Calculated properties

formula	symmetry	method	unit cell volume (Z = 4) [Å³]	volume per atom [Å³]
HfFeAl3	Pnma	r²SCAN	322.0	16.10